r2SCAN predicts that ZrTi2O6 (space group Cm) (remark: signs depend on the cell's orientation) has a piezoelectric stress coefficient (e11) of 0.43 C/m², a piezoelectric stress coefficient (e12) of 0.48 C/m², a piezoelectric stress coefficient (e13) of 0.33 C/m², a piezoelectric stress coefficient (e15) of 0.96 C/m², a piezoelectric stress coefficient (e24) of 2.93 C/m² and a piezoelectric stress coefficient (e26) of 1.29 C/m².
r2SCAN predicts that In2CrTi3C2 (space group P3m1) has a states at the Fermi level per eV per atom of its element (Ti 3d) of 0.46, a states at the Fermi level per eV per atom of its element (Cr 3d) of 0.43, a states at the Fermi level per eV per atom of its element (In 5s) of 0.034, a states at the Fermi level per eV per atom of its element (In 5p) of 0.14 and a states at the Fermi level per eV per atom of its element (C 2p) of 0.039.
HSE06 predicts that a copper interstitial defect in a-O-Ga (40 at.% Ga, balance O) (mean across sites) (remark: this method failed its lab check; a learned potential made the glass; only 1 of 6 sites gave a value) has an effective correlation energy U (charge +1) of 2.93 eV and an effective correlation energy U (charge 0) of -1.85 eV.
r2SCAN+rVV10 predicts that a-Ti0.44Sc0.31Ta0.25O1.97 (remark: a learned potential made the glass) has a density of 5.210 g/cm³, a Young's modulus of 115.208 GPa, a mean coordination of the cations of 5.799, a mean bond length of 2.011 Å and a formation energy of -3.369 eV/atom.
r2SCAN gives Mo4NbSi (space group Amm2) a lowest optical phonon at the zone centre (negative if imaginary) of 106.9 cm⁻¹.
r2SCAN+U predicts that V4SiO9 (space group Pc) has a largest altermagnetic splitting of 0.03 eV, a mean altermagnetic splitting of 0.004 eV and a lead of the best altermagnetic order over the best other of 0.0 meV per magnetic atom.
r2SCAN predicts that V5Mo4Zn (space group P4/mmm) has a shear modulus of 65.3 GPa, a Young's modulus of 177 GPa, a Poisson ratio of 0.35, a density of 8.22 g/cm³, a hydrostatic bulk modulus of 196 GPa and a universal anisotropy index of 0.56.
r2SCAN gives AuMoV14 (space group P4/mmm) a log moment slope with log volume of 9.74 and a hydrostatic bulk modulus of 171 GPa.